MnRuPt8 in P4/m, no. 83 was studied in DFT (r2SCAN), where its magnetic moment per formula unit equals 0.00 μB.